According to hybrid DFT (HSE06), SnGeS4 (I-4) has a unit cell volume of 325.6 Å³ and a number of formula units Z of 2.
According to BEEF-vdW, Na2Ti6O13 (C2/m) has a unit cell volume (Z = 2) of 527.9 Å³.
According to BLYP, huntite-type YAl3(BO3)4 has a cell volume (hexagonal axes) of 565.8 Å³, a number of formula units Z of 3 and a volume per atom of 9.430 Å³.
According to AM05, GeBiO2I (I4mm) has a cell volume of 203.2 Å³ and a number of formula units Z of 2.